DFT results

Hg3S2Te in Imm2, #44
functional: r2SCAN+rVV10
mass density: 7.74 g/cm^3
E_compound − E_competing phases: 46 meV/atom
cohesive energy (E_coh): 1.98 eV atom⁻¹
DOS(EF): 0.01 per eV per atom

CrTeS in F-43m
functional: r²SCAN
average vibrational frequency of the chromium atoms: 208 cm⁻¹
average vibrational frequency of the tellurium atoms: 93 cm⁻¹
average vibrational frequency of the sulfur atoms: 256 cm⁻¹

Sr3Ta2O8 in C2/c
functional: r²SCAN
√⟨u_a²⟩ of Sr at 298 K: 0.084 Å
root mean square displacement (RMSD) of Sr along the crystallographic b axis at 298 K: 0.076 Å
rms vibrational amplitude of strontium in the c direction at 298 K: 0.082 Å
√⟨u_a²⟩ of Ta at 298 K: 0.067 Å
root mean square displacement (RMSD) of Ta along the crystallographic b axis at 298 K: 0.065 Å
rms vibrational amplitude of tantalum in the c direction at 298 K: 0.065 Å

La6RhIr2Au in R3
functional: r²SCAN
mass density: 8.00 g/cm^3

BaSnSi3O9 in P-6c2
functional: r²SCAN
position of the strongest Raman peak: 526 cm⁻¹
percentage contribution of the strongest mode to the total integrated Raman intensity: 27
Raman scattering efficiency of the most intense mode: 27 ×10⁻⁹ per cm per sr
Raman scattering efficiency dS/dΩ summed over all modes: 100 ×10⁻⁹ per cm per sr
average high-frequency dielectric constant ε∞: 2.75

AtBi2LaO4 in P4/mmm, #123
functional: r2SCAN shifted to the HSE06 gap + spin-orbit coupling
calculated optical absorption onset relative to Eg: 0.04 eV
lowest photon energy with direct absorption coefficient α_dir ≥ 10 μm⁻¹: 1.71 eV
direct contribution to the absorption coefficient at 589 nm: 8.6 per μm
maximum theoretical PV efficiency for a 0.5-micrometer-thick absorber (direct absorption only): 17.6 %

As3Ge2Sn in C2/m, #12
functional: r2SCAN+rVV10
mean on-site interatomic force constant (IFC) for Sn: 174 N/m
mean on-site interatomic force constant (IFC) for Ge: 173 N/m
mean on-site interatomic force constant (IFC) for As: 136 N/m

MgNi2P in Pnma, #62
functional: r²SCAN
plasma frequency: 2.53 eV
√⟨v_F²⟩: 2.98 ×10⁵ m/s
λ × ρ0: 25.0 ×10⁻¹⁶ Ω m²
lowest free-carrier plasma energy: 1.78 eV
maximum plasma energy ħω_p: 2.97 eV
ρλ along the most favorable axis: 20.0 ×10⁻¹⁶ Ω m²